| Crystal | Symmetry | System | Theory | Remark | Result |
|---|---|---|---|---|---|
| V3Mo2Ru | No. 123 | (110)-oriented surface, 8.5 Å thick layer | r2SCAN | - | average nearest-neighbour interatomic distance 2.542 Å; slab thickness d between the centres of the outermost atoms 6.453 Å; minimum interatomic distance 2.446 Å |
| yuanjiangite (AuSn) | - | - | Eliashberg theory (on r2SCAN's linear response, with PBEsol's spin-orbit correction) | - | product λ⟨ω²⟩ of EPC constant and mean square phonon frequency in r2SCAN, with any SOC correction 43 meV²; logarithmic average phonon frequency ω_log 6.8 meV |
| CrAgAl2 | No. 129 | - | r2SCAN | - | crystal density 5.97 g cm⁻³; ΔE vs. competing phases 79 meV/atom; cohesive energy 3.47 eV atom⁻¹; D(E_F) 0.28 per eV per atom |
| GeF2 | No. 19 | free carriers (electrons) | r2SCAN + SOC | - | Seebeck coefficient α for a doping density of 1e+18/cm³ at 300 K -546 uV/K; Seebeck coefficient α for a doping density of 1e+19/cm³ at 300 K -351 uV/K; Seebeck coefficient α for a doping density of 1e+20/cm³ at 300 K -174 uV/K; Seebeck coefficient α for a doping density of 1e+21/cm³ at 300 K -68 uV/K |
| C5H11Cl2NO2PtS | P1 | - | r2SCAN+rVV10 | - | E_hull 162 meV/atom; cohesive energy 4.21 eV atom⁻¹; crystal density 2.81 g cm⁻³; formation energy with SOC -0.445 eV atom⁻¹ |
| RaUO4 | No. 57 | - | r2SCAN | - | E_hull 0.0 meV/atom; cohesive energy 6.44 eV atom⁻¹; crystal density 8.63 g cm⁻³; formation energy with SOC -3.429 eV atom⁻¹ |
| CuGeAsTe | No. 160 | - | r2SCAN | - | phonon cutoff energy 30 meV |
| MoPt2 | No. 71 | - | r2SCAN | - | shear elastic modulus 146 GPa; Young's modulus E 375 GPa |
| Zr6Al2P | No. 157 | neutral antisite aluminum on the phosphorus sublattice, vs. pure elements, 54 atoms/cell | PBEsol | - | formation energy E_f 3.5 eV |
| Gd2W3O12 | No. 15 | - | r2SCAN | - | m(Gd) 6.88 μB |
| KFeF6 | No. 148 | in the KOsF6 lattice | vdW-DF-cx | doubtful | CBM effective mass 6.44 m_0 |
| RbPbSbCl6 | No. 149 | P = 1 GPa | BLYP | - | calculated minimum direct energy gap 2.966 eV |